[r2SCAN+rVV10] CrSbS₂ [Pc]: Fermi-level DOS including spin-orbit effects = 0.16 per eV per atom
[r2SCAN+rVV10] CsEuMgTe3 [Cmcm]: Fermi-level DOS including spin-orbit effects = 0.55 per eV per atom
[DFT-r2SCAN] ZrPd6Sn [P4/mmm]: Fermi-level DOS including spin-orbit effects = 0.21 per eV per atom
[DFT-r2SCAN] Zr₃Cu₄Sn₄ [Immm]: Fermi-level DOS including spin-orbit effects = 0.49 per eV per atom
[r2SCAN+rVV10] CuTa₂Se₅ [Cmcm]: Fermi-level DOS including spin-orbit effects = 0.47 per eV per atom
[DFT-r2SCAN] MoMn₂Pt₉ [P4/mmm]: Fermi-level DOS including spin-orbit effects = 0.74 per eV per atom
[DFT-r2SCAN] Hf₃Zr₂N₄ [C2/m]: Fermi-level DOS including spin-orbit effects = 0.33 per eV per atom, atomisation energy per atom including spin-orbit effects = 7.10 eV/atom
[DFT-r2SCAN] Ni9IrGe2 [P4/mmm]: Fermi-level DOS including spin-orbit effects = 0.90 per eV per atom
[DFT-r2SCAN] Y2NiPt3Ga2 [P3m1]: Fermi-level DOS including spin-orbit effects = 0.48 per eV per atom
[DFT-r2SCAN] YbAu₂In₄ [P2₁/m]: Fermi-level DOS including spin-orbit effects = 0.73 per eV per atom
[DFT-r2SCAN] Hf₄InSnC₂ [P6̄m2]: Fermi-level DOS including spin-orbit effects = 0.31 per eV per atom
[DFT-r2SCAN] Ti₃NiIr₂Ga₃ [P6̄2m]: Fermi-level DOS including spin-orbit effects = 0.18 per eV per atom
[DFT-r2SCAN] Ca₂MgIr₂ [C2/c]: Fermi-level DOS including spin-orbit effects = 0.57 per eV per atom, atomisation energy per atom including spin-orbit effects = 4.11 eV/atom
[DFT-r2SCAN] Mg6InSn12 [R-3]: Fermi-level DOS including spin-orbit effects = 0.46 per eV per atom
[DFT-r2SCAN] Ca₂ZnSn [P2₁/m]: Fermi-level DOS including spin-orbit effects = 0.06 per eV per atom
[r2SCAN+rVV10] Hg₂ReF₆ [P3̄1m]: Fermi-level DOS including spin-orbit effects = 0.35 per eV per atom
[DFT-r2SCAN] LaNi₂GeSb [P4/nmm]: Fermi-level DOS including spin-orbit effects = 0.45 per eV per atom
[DFT-r2SCAN] Mg₂Au₆Al [P4₂/mnm]: Fermi-level DOS including spin-orbit effects = 0.20 per eV per atom
[DFT-r2SCAN] Au₂AgSb [P4/mmm]: Fermi-level DOS including spin-orbit effects = 0.36 per eV per atom
[r2SCAN+rVV10] LiCr5Te8 [F-43m]: Fermi-level DOS including spin-orbit effects = 0.21 per eV per atom
[DFT-r2SCAN] SrAu₄Ga₂Sn [R3̄m]: Fermi-level DOS including spin-orbit effects = 0.28 per eV per atom
[r2SCAN+rVV10] Ag2CuGeTe4 [I-4]: Fermi-level DOS including spin-orbit effects = 0.57 per eV per atom
[DFT-r2SCAN] Hf2Pd2Ag2InAl [P-4m2]: Fermi-level DOS including spin-orbit effects = 0.37 per eV per atom
[DFT-r2SCAN] LaCuAu₄Ga₂ [R3̄m]: Fermi-level DOS including spin-orbit effects = 0.35 per eV per atom